r²SCAN gives Ac₂BiIrO₈ (P1̄) (at 600 K) an intragranular κ_lat along the a axis (grain size 100 nm) of 1.4 W/(m·K), a κL along b in a single 100 nm grain of 2.3 W/(m·K) and a κL along c in a single 100 nm grain of 3.2 W/(m·K).

r2SCAN+rVV10 predicts that Mg₂Cd₃TeS₄ (I4̄m2) (at 300 K) has an intragranular κ_lat along the a axis (grain size 100 nm) of 3.4 W/(m·K), a κL along b in a single 100 nm grain of 3.4 W/(m·K) and a κL along c in a single 100 nm grain of 0.65 W/(m·K).

r2SCAN+U gives Sr₃Mn₂O₆ (I4/mmm) (at 300 K) an intragranular κ_lat along the a axis (grain size 100 nm) of 5.0 W/(m·K), a κL along b in a single 100 nm grain of 5.0 W/(m·K) and a κL along c in a single 100 nm grain of 2.5 W/(m·K).

r2SCAN+U predicts that CoPdPt₂O₆ (Cmmm) (at 300 K) has an intragranular κ_lat along the a axis (grain size 100 nm) of 10 W/(m·K), a κL along b in a single 100 nm grain of 9.2 W/(m·K) and a κL along c in a single 100 nm grain of 20 W/(m·K).

r²SCAN predicts that NaYbSiO₄ (Pnma) (at 600 K) has an intragranular κ_lat along the a axis (grain size 100 nm) of 1.9 W/(m·K), a κL along b in a single 100 nm grain of 2.6 W/(m·K) and a κL along c in a single 100 nm grain of 2.1 W/(m·K).

r2SCAN+rVV10 predicts that La₃AgSnSe₇ (P6₃) (at 600 K) has an intragranular κ_lat along the a axis (grain size 100 nm) of 0.53 W/(m·K), a κL along b in a single 100 nm grain of 0.53 W/(m·K) and a κL along c in a single 100 nm grain of 0.67 W/(m·K).

r²SCAN predicts that LaPS (Pnma) (at 300 K) (remark: metallic, and in good metals electrons carry most of the heat; the lattice part leaves out scattering by electrons, so may be too high) has an intragranular κ_lat along the a axis (grain size 100 nm) of 2.0 W/(m·K), a κL along b in a single 100 nm grain of 7.2 W/(m·K) and a κL along c in a single 100 nm grain of 4.8 W/(m·K).

r2SCAN+U gives Bi2NiAlO6 (R3) (at 600 K) an intragranular κ_lat along the a axis (grain size 100 nm) of 1.9 W/(m·K), a κL along b in a single 100 nm grain of 1.9 W/(m·K) and a κL along c in a single 100 nm grain of 1.6 W/(m·K).

r2SCAN+U gives MnVSbO₆ (Pbcn) (at 300 K) an intragranular κ_lat along the a axis (grain size 100 nm) of 5.4 W/(m·K), a κL along b in a single 100 nm grain of 2.4 W/(m·K) and a κL along c in a single 100 nm grain of 7.5 W/(m·K).

r²SCAN predicts that LaYO₂(O₂) (Cm) (at 300 K) has an intragranular κ_lat along the a axis (grain size 100 nm) of 6.5 W/(m·K), a κL along b in a single 100 nm grain of 5.8 W/(m·K) and a κL along c in a single 100 nm grain of 4.2 W/(m·K).

r2SCAN+rVV10 gives Cu₂BeSiTe₄ (I4̄2m) (at 300 K) an intragranular κ_lat along the a axis (grain size 100 nm) of 6.9 W/(m·K), a κL along b in a single 100 nm grain of 6.9 W/(m·K) and a κL along c in a single 100 nm grain of 4.6 W/(m·K).

r2SCAN+U+rVV10 gives Mg₃CoCl₈ (R3̄m) (at 300 K) an intragranular κ_lat along the a axis (grain size 100 nm) of 5.1 W/(m·K), a κL along b in a single 100 nm grain of 5.1 W/(m·K) and a κL along c in a single 100 nm grain of 0.83 W/(m·K).